Computed values

- Mn3InGaAs4 in #11: r²SCAN+rVV10 unit cell volume (Z = 4) 698.0 Å³, volume per atom 19.39 Å³
- CrRuO5 in P-1: r²SCAN+rVV10 unit cell volume (Z = 6) 497.7 Å³
- manganous fluoride in #166: r²SCAN+U volume of the conventional unit cell (hexagonal axes) 385.8 Å³, number of formula units Z 9
- Hf5ZrCo4 in #123: r²SCAN cell volume 172.3 Å³, number of formula units Z 1
- Co3Ag3Sn2 in #115: GGA-PBEsol conventional cell volume 119.4 Å³, number of formula units Z 1
- InGaSb2 in #156: PET-OMAD-S (machine-learned potential) conventional cell volume (4 atoms) 126.1 Å³
- Ti2AlCu in P4/mmm: GGA-PBE cell volume V 60.97 Å³, number of atoms in the cell 4
- sodium tetrahydridogallate in #63: r²SCAN volume of the unit cell 311.8 Å³, number of atoms in the cell 24
- ZrSSe in #160: DFT-LDA unit cell volume (hexagonal axes, 9 atoms) 198.9 Å³
- zinc nitride fluoride in #122: r²SCAN+rVV10 cell volume V 207.8 Å³, number of formula units Z 4, volume per atom 12.99 Å³
- GeAs3 in #166: r²SCAN unit cell volume (hexagonal axes, Z = 6) 588.2 Å³
- NbWS4 in Cm: rev-vdW-DF2 unit cell volume 220.8 Å³, number of atoms in the cell 12
- K2Cd(CN)4 in Fd-3m: AM05 volume of the unit cell 2193 Å³, number of atoms in the cell 88
- Li21Mg6Mn5N20 in #1: r²SCANh volume of the unit cell (Z = 1) 519.5 Å³
- CdHg2S3 in #8: GGA-PBEsol unit cell volume (24 atoms) 606.8 Å³
- ScPtSn in #216: DFT-LDA conventional cell volume (12 atoms) 249.6 Å³
- carbon dioxide in #225: DFT-LDA conventional cell volume (Z = 4) 83.80 Å³, volume per atom 6.983 Å³
- PtCoO2 in #166: SevenNet-0 (machine-learned potential) unit cell volume (hexagonal axes, 12 atoms) 126.8 Å³, volume per atom 10.57 Å³
- Th2C2Te in #12: HSE unit cell volume 217.0 Å³, number of atoms in the cell 10
- MoGeSi in #107: SevenNet-l3i5 (machine-learned potential) cell volume V (6 atoms) 87.70 Å³
- Nb5N4 in #87: r²SCAN cell volume V (18 atoms) 208.8 Å³, volume per atom 11.60 Å³
- L10 NiCu: PET-OMat-S (machine-learned potential) conventional cell volume (Z = 1) 22.37 Å³
- Y2ScRh3Ni6 in C2/m: PET-OMat-S (machine-learned potential) unit cell volume 349.7 Å³, number of formula units Z 2
- Cs4Te3SeS2 in #1: r²SCAN+rVV10 unit cell volume 387.0 Å³, number of formula units Z 1, volume per atom 38.70 Å³
- sodium metathioborate in #167: r²SCAN+rVV10 conventional cell volume (hexagonal axes, Z = 18) 1422 Å³
- KAgZrS3 in #63: GGA-PBE cell volume V (24 atoms) 566.5 Å³
- HgCoNpO6 in #15: r²SCAN+U cell volume V 488.2 Å³, number of formula units Z 4, volume per atom 13.56 Å³
- K2Lu2MnO5 in #160: r²SCAN cell volume (hexagonal axes) 889.8 Å³, number of formula units Z 6
- molybdenum(IV) telluride in #11: PBE+D3(BJ) cell volume (12 atoms) 290.9 Å³, volume per atom 24.24 Å³
- TiWN in #156: r²SCAN volume of the unit cell 36.26 Å³, number of formula units Z 1, volume per atom 12.09 Å³
- Sc5Pd4Ag in #123: r²SCAN cell volume 182.6 Å³, number of atoms in the cell 10
- CaNa2I4 in #12: GGA-PBEsol cell volume V (Z = 2) 506.7 Å³, volume per atom 36.20 Å³